NbSe2IBr (No. 2) by HSE06+D3(BJ) (remark: doubtful) → hole conductivity effective mass (directional harmonic mean) 1.208 m_0
Ge2H2Cl4 (No. 14) by r²SCAN+D3(BJ) (remark: doubtful) → hole conductivity effective mass (directional harmonic mean) 2.580 m_0